| Compound | Symmetry | Theory | Result |
|---|---|---|---|
| RbFeF4 | Pbcm | r²SCAN+U | Rb 4p orbital occupancy per atom 6.0; VBM-referenced center of mass of the occupied Rb 4p partial DOS -7.30 eV; Fe 3d orbital occupancy per atom 5.5; VBM-referenced center of mass of the occupied Fe 3d partial DOS -5.16 eV; F 2p orbital occupancy per atom 5.7; VBM-referenced center of mass of the occupied F 2p partial DOS -2.18 eV |
| Bi6MgO8(SO4)2 | C2 | DFT-r2SCAN | O 2p orbital occupancy per atom 5.0; VBM-referenced center of mass of the occupied O 2p partial DOS -2.78 eV |
| Cu3AuSn | P213 | DFT-r2SCAN | Cu 3d orbital occupancy per atom 9.8; occupied Cu 3d band center relative to the Fermi level -3.05 eV; Au 5d orbital occupancy per atom 9.7; occupied Au 5d band center relative to the Fermi level -5.22 eV; Sn 5s orbital occupancy per atom 1.6; occupied Sn 5s band center relative to the Fermi level -7.92 eV |
| TlIrO3 | R-3 | r²SCAN+rVV10 | O 2p orbital occupancy per atom 4.8; occupied O 2p band center relative to the Fermi level -4.55 eV |
| La4AuZn3 | P4/mmm | DFT-r2SCAN | La 5d orbital occupancy per atom 2.5; occupied La 5d band center relative to the Fermi level -1.71 eV; La 4f orbital occupancy per atom 0.2; occupied La 4f band center relative to the Fermi level -1.21 eV; Au 5d orbital occupancy per atom 9.6; occupied Au 5d band center relative to the Fermi level -4.91 eV |
| V5WMo6 | Immm | DFT-r2SCAN | V 3d orbital occupancy per atom 3.9; occupied V 3d band center relative to the Fermi level -1.65 eV; W 5d orbital occupancy per atom 4.9; occupied W 5d band center relative to the Fermi level -2.74 eV; Mo 4d orbital occupancy per atom 5.3; occupied Mo 4d band center relative to the Fermi level -2.27 eV |
| Ni3Te2Se4 | C2/m | DFT-r2SCAN | Se 4p orbital occupancy per atom 4.4; occupied Se 4p band center relative to the Fermi level -4.01 eV |
| LiBiNiF6 | P42nm | r²SCAN+U | Bi 6s orbital occupancy per atom 1.9; VBM-referenced center of mass of the occupied Bi 6s partial DOS -7.32 eV; Bi 6p orbital occupancy per atom 0.9; VBM-referenced center of mass of the occupied Bi 6p partial DOS -4.37 eV; Ni 3d orbital occupancy per atom 8.1; VBM-referenced center of mass of the occupied Ni 3d partial DOS -1.96 eV |